First-principles data

AM05 run on In2MgGeO6 (R3) finished: unit cell volume (hexagonal axes, 30 atoms) = 334.5 Å³
r2SCAN+rVV10 run on HgTlSb (P63/mmc) finished: unit cell volume = 182.5 Å³, number of atoms in the cell = 6
PET-OMat-S (machine-learned potential) run on Cu5Ni (P2/m) finished: unit cell volume = 69.42 Å³, number of atoms in the cell = 6
PBEsol run on SnGeO4 (C2/m) finished: unit cell volume (24 atoms) = 490.5 Å³, volume per atom = 20.44 Å³
PET-MAD-S 1.6 (machine-learned potential) run on Cd3MgSeTe3 (P3m1) finished: unit cell volume = 266.0 Å³, number of atoms in the cell = 8
PET-MAD-S 1.6 (machine-learned potential) run on Au4InTlK2I8 (P222) finished: unit cell volume = 619.5 Å³, number of atoms in the cell = 16
r2SCAN run on SnZn2Ag4GeS8 (P1) finished: unit cell volume (16 atoms) = 356.3 Å³
r2SCAN run on Sn3In3Cd2O12 (I2_12_12_1) finished: unit cell volume = 1062 Å³, number of formula units Z = 4
r2SCAN run on copper cadmium germanium sulfide (Fmm2) finished: unit cell volume (32 atoms) = 633.1 Å³, volume per atom = 19.79 Å³
PBE run on WO3 (P4/nmm) finished: unit cell volume (8 atoms) = 114.8 Å³
r2SCAN run on Ga4NAs3 (Cm) finished: unit cell volume (Z = 2) = 312.2 Å³
PBEsol run on TiAlSiN (P6_3mc) finished: unit cell volume (Z = 2) = 95.37 Å³
r2SCAN run on sodium orthoantimonate (P2/c) finished: unit cell volume (16 atoms) = 193.4 Å³
PET-MAD-S 1.6 (machine-learned potential) run on LiBi4Nb3O14 (C2/c) finished: unit cell volume (Z = 4) = 1199 Å³, volume per atom = 13.63 Å³
LAK run on Li2SnSe3 (Imm2) finished: unit cell volume = 315.2 Å³, number of formula units Z = 2
r2SCAN run on Co4Cr3MnGe4 (C2/m) finished: unit cell volume = 303.5 Å³, number of formula units Z = 2, volume per atom = 12.64 Å³
HSE12s run on MgScInZn (Pmmm) finished: unit cell volume = 81.79 Å³, number of atoms in the cell = 4
PET-OMAD-S (machine-learned potential) run on IrLa2CaBa (P4/mmm) finished: unit cell volume = 183.5 Å³, number of atoms in the cell = 5, volume per atom = 36.69 Å³
r2SCAN run on V3C (C222_1) finished: unit cell volume = 186.1 Å³, number of atoms in the cell = 16, volume per atom = 11.63 Å³
r2SCAN run on In8Ag2As7Te3 (Cm) finished: unit cell volume = 1195 Å³, number of formula units Z = 2
LDA run on Ni2Cu3Au3 (P2/m) finished: unit cell volume (8 atoms) = 103.0 Å³
LDA run on Hf3S2Se3Te (P3m1) finished: unit cell volume (9 atoms) = 207.3 Å³, volume per atom = 23.04 Å³
LDA run on zinc-blende gallium arsenide (F-43m) finished: unit cell volume = 180.3 Å³, number of formula units Z = 4, volume per atom = 22.53 Å³
PET-OMat-S (machine-learned potential) run on ZrCo2Al (I4/mmm) finished: unit cell volume = 111.4 Å³, number of formula units Z = 2
LDA run on ScGaN2 (P-4m2) finished: unit cell volume = 50.25 Å³, number of formula units Z = 1, volume per atom = 12.56 Å³
PET-OMAD-S (machine-learned potential) run on In4NAs2P (R3m) finished: unit cell volume (hexagonal axes, 24 atoms) = 579.1 Å³
r2SCAN run on PtTaSi (Pnma) finished: unit cell volume (Z = 4) = 180.9 Å³
r2SCAN run on La5N4F (Immm) finished: unit cell volume = 368.4 Å³, number of atoms in the cell = 20
PET-MAD-S 1.6 (machine-learned potential) run on Sn2CdZnCu4S8 (C2) finished: unit cell volume = 657.3 Å³, number of formula units Z = 2
r2SCAN+rVV10 run on AuPd3Ba2Sb4 (P-4m2) finished: unit cell volume = 245.8 Å³, number of atoms in the cell = 10
PBE run on CrMoC2 (P-6m2) finished: unit cell volume = 37.64 Å³, number of atoms in the cell = 4
PBEsol run on TiAuIn2 (P4/mmm) finished: unit cell volume = 74.83 Å³, number of formula units Z = 1